When Sn3BrF5 (P21/c) is calculated with r²SCAN, the E<sub>hull</sub> is 9 meV/atom, the atomisation energy per atom is 3.87 eV atom⁻¹, the ρ<sub>calc</sub> is 5.01 g/cm³ and the formation energy E<sub>f</sub> calculated with spin–orbit coupling (SOC) is -2.139 eV atom⁻¹.

When NaFePd<sub>6</sub> (Fm-3m, cubic) is calculated with r²SCAN, the ΔE<sub>f</sub> is -0.08 eV atom⁻¹.

We ran r²SCAN on CaZnOSe (P6<sub>3</sub>mc, hexagonal) and found that its static relative permittivity is 11.1.

When Ti<sub>4</sub>FeRh<sub>5</sub> (P4/mmm, tetragonal) is calculated with r²SCAN, the Fe magnetic moment is 3.20 μ_B.

We ran r²SCAN on Ba2MgAu4Si3 (P-4m2) and found that its bulk elastic modulus is 78 GPa.

We ran r2SCAN+rVV10 on P63/mmc Re(0001) on R-3m Ba3As2O8(0001), fit 2 and found that its shortest distance across the interface is 2.21 Å and its interface dipole potential step ΔV is 3.53 eV.

When Sr2Bi2O2Te3 (C2/m) is calculated with HSE, the minimum optical phonon frequency ω<sub>min</sub> at the Γ point (imaginary modes negative) is 41.22 cm⁻¹.

We ran GGA-PBEsol on MnNiGa (I4mm) (remark: without LO-TO splitting) and found that its top zone-centre optical mode is 265 cm⁻¹.